Calculated properties

Compound, Space group, Theory, Result
IrBrCl6, C2/c, HSE, size of the largest magnetic moment inside any iridium atomic sphere 0.90 μ_B; size of the largest magnetic moment inside any chlorine atomic sphere 0.15 μ_B
CeTa3O9, C2/m, HSE, size of the largest magnetic moment inside any cerium atomic sphere 0.95 μ_B
orthorhombic Cl₂F₂Fe, "Cmmm, #65", HSE, size of the largest magnetic moment inside any iron atomic sphere 4.03 μ_B; size of the largest magnetic moment inside any chlorine atomic sphere 0.23 μ_B; size of the largest magnetic moment inside any fluorine atomic sphere 0.19 μ_B
orthorhombic manganese tetraborate, "Cmcm, #63", HSE, size of the largest magnetic moment inside any manganese atomic sphere 4.25 μ_B